Computed values

| crystal | symmetry | theory | remark | result |
|---|---|---|---|---|
| EuCO$_{3}$ | R3m | r2SCAN | - | maximum magnetic moment on an individual atom 6.78 μB; magnetization 1.29 T; energy of the lowest non-ferromagnetic order relative to the ferromagnetic state 4 meV per magnetic atom |
| L12 PdPt$_{3}$ | - | r2SCAN | doubtful | mixing energy relative to Pd and Pt in the Fm$\bar{3}$m structure -33.13 meV/atom |